Simulation summary

## yttrium scandium boride (YScB<sub>4</sub>) (Pmma, No. 51), periodic 2/2 multilayer
DFT (PBEsol) results
Debye temperature from elastic wave velocities: 913.4 K

## LaYH4 (P4/mmm), 1 + 1 superlattice
DFT (PBEsol) results
Debye temperature from elastic wave velocities: 419.8 K

## intermetallic Hf<sub>3</sub>Zr<sub>2</sub>In<sub>3</sub> (Immm, No. 71)
DFT (r2SCAN) results
Debye temperature from elastic wave velocities: 260.3 K

## cesium sodium silver fluoride (Cs<sub>2</sub>Na<sub>3</sub>AgF<sub>6</sub>) (C2, No. 5)
DFT (PBEsol) results
Debye temperature from elastic wave velocities: 236.1 K

## Zr2WIn (P4/mmm)
hybrid DFT (HSE06) results
Debye temperature from elastic wave velocities: 283.8 K

## YTlGeCl<sub>6</sub> (P312, No. 149)
DFT (LDA) results
Debye temperature from elastic wave velocities: 137.4 K

## Zn<sub>2</sub>GaPN<sub>4</sub> (I-4, No. 82)
DFT (PBEsol) results
Debye temperature from elastic wave velocities: 649.6 K

## In<sub>2</sub>Al<sub>4</sub>N<sub>3</sub>As<sub>3</sub> (P3m1, No. 156)
DFT (PBEsol) results
Debye temperature from elastic wave velocities: 355.5 K